{"formula": "AgTi", "sg": "Pm-3m", "case": "same cell size and shape as TiRu", "xc": "PBEsol+DMFT", "Sommerfeld coefficient γ [mJ/(mol K²)]": 11.712}
{"formula": "CuMo2Al3", "sg": "P4/mmm", "xc": "PBEsol+DMFT", "Sommerfeld coefficient γ [mJ/(mol K²)]": 9.954}
{"formula": "Ti5Fe", "sg": "Cmmm", "xc": "PBEsol+DMFT", "Sommerfeld coefficient γ [mJ/(mol K²)]": 24.474}
{"formula": "NiIrFeNb", "sg": "P2/m", "xc": "PBEsol+DMFT", "Sommerfeld coefficient γ [mJ/(mol K²)]": 24.752}
{"formula": "PdCo3Mn", "sg": "Imm2", "xc": "PBEsol+DMFT", "Sommerfeld coefficient γ [mJ/(mol K²)]": 66.35}
{"formula": "CrB-type VB", "sg": "Cmcm", "xc": "PBEsol+DMFT", "Sommerfeld coefficient γ [mJ/(mol K²)]": 1.746}
{"formula": "Fe4VSc3", "sg": "R-3m", "xc": "PBEsol+DMFT", "Sommerfeld coefficient γ [mJ/(mol K²)]": 59.184}
{"formula": "Ni4Se3O", "sg": "I-42m", "xc": "PBEsol+DMFT", "Sommerfeld coefficient γ [mJ/(mol K²)]": 33.488}
{"formula": "VHfS3Te", "sg": "P3m1", "case": "biaxially strained by +1.5% in the (0001) plane", "xc": "PBEsol+DMFT", "Sommerfeld coefficient γ [mJ/(mol K²)]": 49.110}
{"formula": "PdPt7", "sg": "Fm-3m", "xc": "PBEsol+DMFT", "Sommerfeld coefficient γ [mJ/(mol K²)]": 32.952}
{"formula": "Ni2PdPt", "case": "(11-20)-oriented film, approximately 8 Å thick, with Zn on the outermost Pd sites", "xc": "PBEsol+DMFT", "Sommerfeld coefficient γ [mJ/(mol K²)]": 46.72}
{"formula": "TiW3C4", "sg": "P-6m2", "xc": "PBEsol+DMFT", "Sommerfeld coefficient γ [mJ/(mol K²)]": 12.576}
{"formula": "Pt2MoSiGe2", "sg": "Pmc21", "case": "(010) surface, 9.3 Å slab", "xc": "PBEsol+DMFT", "Sommerfeld coefficient γ [mJ/(mol K²)]": 8.598}
{"formula": "CrW", "sg": "Imma", "xc": "PBEsol+DMFT", "Sommerfeld coefficient γ [mJ/(mol K²)]": 3.350}
{"formula": "marcasite-type ruthenium dinitride (RuN2)", "xc": "PBEsol+DMFT", "Sommerfeld coefficient γ [mJ/(mol K²)]": 3.996}
{"formula": "V2Nb3CN4", "sg": "P3m1", "xc": "PBEsol+DMFT", "Sommerfeld coefficient γ [mJ/(mol K²)]": 10.86}
{"formula": "Au2Mo3", "sg": "I4/mmm", "case": "same cell size and shape as Ta3Au2", "xc": "PBEsol+DMFT", "Sommerfeld coefficient γ [mJ/(mol K²)]": 8.660}
{"formula": "V2RhC", "sg": "P63/mmc", "xc": "PBEsol+DMFT", "Sommerfeld coefficient γ [mJ/(mol K²)]": 9.044}
{"formula": "InPdTi2", "sg": "P4/mmm", "xc": "PBEsol+DMFT", "Sommerfeld coefficient γ [mJ/(mol K²)]": 13.492}
{"formula": "FeRh8", "sg": "I4/mmm", "case": "under an applied pressure of 4 GPa", "xc": "PBEsol+DMFT", "Sommerfeld coefficient γ [mJ/(mol K²)]": 64.044}
{"formula": "Ga4CoSc5", "sg": "P4/mmm", "case": "(110) surface, 6.8 Å slab", "xc": "PBEsol+DMFT", "Sommerfeld coefficient γ [mJ/(mol K²)]": 27.02}
{"formula": "manganese disilicide (MnSi2)", "case": "(001)-oriented film, approximately 15 Å thick, with Au on the outermost Si sites", "xc": "PBEsol+DMFT", "Sommerfeld coefficient γ [mJ/(mol K²)]": 23.811}
{"formula": "CoNbTi4", "sg": "P4/mmm", "case": "shear strain of +6.75% between the [001] and [100] directions", "xc": "PBEsol+DMFT", "Sommerfeld coefficient γ [mJ/(mol K²)]": 20.718}
{"formula": "GaAl5FeY2", "sg": "I4mm", "xc": "PBEsol+DMFT", "Sommerfeld coefficient γ [mJ/(mol K²)]": 24.480}
{"formula": "Co4Mo3Mn", "sg": "I4/mmm", "xc": "PBEsol+DMFT", "Sommerfeld coefficient γ [mJ/(mol K²)]": 20.264}
{"formula": "ZnNi2Sc2", "sg": "Immm", "case": "-2.25% biaxial strain parallel to (010), zero out-of-plane strain", "xc": "PBEsol+DMFT", "Sommerfeld coefficient γ [mJ/(mol K²)]": 7.975}
{"formula": "C6H8Cl6Cu2N4", "sg": "P-1", "case": "biaxially strained by -0.8% in the (001) plane", "xc": "PBEsol+DMFT", "remark": "not the ground state", "Sommerfeld coefficient γ [mJ/(mol K²)]": 35.15}
{"formula": "CoPt3", "sg": "Pm-3m", "xc": "PBEsol+DMFT", "Sommerfeld coefficient γ [mJ/(mol K²)]": 75.80}
{"formula": "RuCo4NiIn2", "sg": "R-3m", "xc": "PBEsol+DMFT", "Sommerfeld coefficient γ [mJ/(mol K²)]": 154.72}
{"formula": "Ti4MgO8", "sg": "F-43m", "case": "(001) surface, 8.4 Å slab", "xc": "PBEsol+DMFT", "Sommerfeld coefficient γ [mJ/(mol K²)]": 25.77}
{"formula": "AgMoCl6", "sg": "R-3", "case": "uniaxially strained by +2% along [1-100], zero transverse strain", "xc": "PBEsol+DMFT", "Sommerfeld coefficient γ [mJ/(mol K²)]": 42.752}
{"formula": "ZnRh2Mo", "sg": "I4/mmm", "xc": "PBEsol+DMFT", "Sommerfeld coefficient γ [mJ/(mol K²)]": 7.420}